Calculated properties

MACE-MPA-0 (machine-learned potential) predicts that hexagonal Ta2SrCa3O9 (#176) has a bulk modulus of 93 GPa.
r²SCAN predicts that CaCu2 (P6/mmm) has a bulk modulus of 59 GPa.
r²SCAN predicts that tetragonal CuNi3Sr2Ge4 (#115) has a bulk modulus of 92 GPa.
SevenNet-0 (machine-learned potential) gives tetragonal GaHg2CuSe4 (#82) a bulk modulus of 49 GPa.
r²SCAN gives PON (I212121) a bulk modulus of 58 GPa. As measured, PON (cristobalite-type, I-42d) has a bulk modulus of 80 GPa (298 K, rough Birch-Murnaghan fit to all P-V data, including above the 12-20 GPa transition, synchrotron X-ray diffraction compression).
r²SCAN gives Ta5Nb2 (P6/mmm) a bulk modulus of 190 GPa.
r²SCAN predicts that distorted antiperovskite Ca3AsN has a bulk modulus of 65 GPa.
r²SCAN gives tetragonal Pt8Mg2As (#123) a bulk modulus of 202 GPa.
PET-OMat-S (machine-learned potential) predicts that tetragonal ordered Ta0.5Nb0.5Se4 (#89) has a bulk modulus of 51 GPa.
r²SCAN predicts that trigonal IrZrBiO6 (#163) has a bulk modulus of 139 GPa.
r²SCAN gives tetragonal FeLaGe3 (#107) a bulk modulus of 85 GPa.
GGA-PBEsol gives Pd6In3Tl2Ga (Cmmm) a bulk modulus of 127 GPa.